With r2SCAN, we obtain for La2Ir4PdAs3 (P-4m2) (remark: metallic, and in good metals electrons carry most of the heat) a K/μ of 2.93, a longitudinal speed of sound of 4.48 km s⁻¹, a transverse elastic wave velocity vt of 2.17 km s⁻¹, a vm of 2.44 km s⁻¹, a θ_Debye of 274 K and a κ_min of 0.70 W/mK.
With r2SCAN, we obtain for Ba2ZnAl4Ge3 (P-4m2) a bare conduction-electron plasma energy Ep of 4.50 eV, a smallest principal value of unscreened ħω_p of 1.39 eV, a lowest plasmon energy of 12.55 eV, a solar absorptance of an opaque sample of 40 %, a visible light transmission (VLT) through a 10 nm film of 21 % and a width of the hyperbolic frequency range of 0.26 eV.
Calculations on IrCo2Fe (P4/mmm) with r2SCAN yield a calculated band gap with SOC of 0.00 eV.
Calculations on Sc4SiTe3 (P2/c) with r2SCAN yield a ΔEf of -1.24 eV atom⁻¹.
Calculations on RbGdW2O8 (C2/c) with r²SCAN shifted to the HSE06 gap yield a RI (long-wavelength limit) of 2.07, an electronic contribution to the dielectric constant of 4.28, a refractive index at 589 nm of 2.12, a long-wavelength refractive-index anisotropy of 0.049, a birefringence (λ = 589 nm) of 0.053 and a νd of 31.
Calculations on Sn6MgBa (P4/mmm) with r2SCAN yield a bare conduction-electron plasma energy Ep of 5.32 eV, a smallest principal value of unscreened ħω_p of 1.78 eV, a lowest plasmon energy of 11.91 eV, a −ε1/ε2 at 633 nm of 0.16, a solar absorptance of an opaque sample of 35 % and a visible light transmission (VLT) through a 10 nm film of 21 %.
Calculations on holes in RbZn(HSeO3)2Br (P2/c) with r²SCAN with spin–orbit coupling yield a thermopower at 600 K for a doping level of 1e+18 cm⁻³ of 726 uV/K, a thermopower at 600 K for a doping level of 1e+19 cm⁻³ of 527 uV/K, a thermopower at 600 K for a doping level of 1e+20 cm⁻³ of 329 uV/K and a thermopower at 600 K for a doping level of 1e+21 cm⁻³ of 131 uV/K.
With PBEsol, we obtain for Sn2Te3 (R-3m) a crystal density of 6.77 g/cm3, an energy above the convex hull of competing phases of 21 meV/atom and a D(EF) of 0.46 per eV per atom.
With r2SCAN, we obtain for ZnAg4 (I4/mmm) an electric field gradient Vzz at Zn of -1.29 ×10²¹ V/m², a ηQ(Zn) of 0.00, a magnitude of the Zn quadrupole coupling constant of 3.80 MHz and a highest Zn NQR frequency of 1.14 MHz.
Calculations on UTlO3Cl (P2_1/m) with r²SCAN+rVV10 yield a calculated bandgap of 1.92 eV.
With r²SCAN+U, we obtain for Mn3SrTl4F12 (Im-3m) an atomic volume of 16.6 A^3/atom.
With r²SCAN+U+rVV10, we obtain for Li2CaMnI6 (R3) a magnitude of the Mn quadrupole coupling constant of 0.065 MHz and a highest Mn NQR frequency of 0.019 MHz.
With r2SCAN, we obtain for CuYbSb (P6_3/mmc) an ωp of 2.00 eV, a r.m.s. Fermi speed of 3.99 ×10⁵ m/s, a product of electrical resistivity ρ and carrier mean free path λ of 54.5 ×10⁻¹⁶ Ω m², a minimum plasma frequency of 1.00 eV, a largest principal plasma frequency of 2.34 eV and a ρ × λ (best axis) of 41.9 ×10⁻¹⁶ Ω m².
With r²SCAN+rVV10, we obtain for N2O4IF5 (P-1) an electron effective mass along a of 1.9 m_0.
With HSE06, we obtain for the zirconium–hydrogen complex (Zr_Al–H_i) in 2H-aluminum nitride (remark: shallow levels aren't counted) a q_max (most positive stable charge) of 2 e and a lowest stable charge state of -1 e.
Calculations on Pd4Au5 (I4/mmm) with r2SCAN (remark: doubtful: it includes the strain energy of another functional's geometry) yield a ΔEf of -0.09 eV atom⁻¹.
Calculations on AlSc3O (Cmmm) with LDA yield an atomic volume of 16.0 A^3/atom.
With r²SCAN+rVV10, we obtain for CoK2Se2 (Ibam) an energy separation to the next valence band of the same spin of 0.03 eV.
Calculations on the Ta4AlC3(0001)/cubic CuI(111)A interface with r²SCAN+rVV10 (remark: this method failed a lab check: work of separation) yield a work per unit area to separate the interface into two free surfaces of 1.79 J m⁻².
Calculations on the scandium–hydrogen complex (Sc_Mg–H_i) in rock salt magnesium oxide with r2SCAN yield a binding energy Eb (positive if bound) for Sc_Mg[1+] + H_i[1+] -> (Sc_Mg–H_i)[2+] of -0.36 eV and a binding energy Eb (positive if bound) for Sc_Mg[1+] + H_i[1-] -> (Sc_Mg–H_i)[0] of 1.39 eV.
With r²SCAN+rVV10, we obtain for CuIn2Se2S2 (C2) an ωp of 2.12 eV, a r.m.s. Fermi speed of 2.44 ×10⁵ m/s, a product of electrical resistivity ρ and carrier mean free path λ of 28.9 ×10⁻¹⁶ Ω m², a minimum plasma frequency of 1.96 eV, a largest principal plasma frequency of 2.30 eV and a ρ × λ (best axis) of 25.0 ×10⁻¹⁶ Ω m².
With r²SCAN+rVV10, we obtain for AlPtCaBa (R3m) a calculated band gap with SOC of 0.00 eV.
Calculations on Zn3HfY2 (C2/m) with PBEsol yield a DOS near EF (about ±0.4 eV) of 0.896 states/eV per atom and a maximum phonon frequency at Γ (simulation cell) of 190.4 cm^-1.
With diffusion Monte Carlo on cohesion (with LDA's fixed nodes), we obtain for Ba(PF6)2 (P-4m2) a DMC cohesive energy of 4.41 eV atom⁻¹.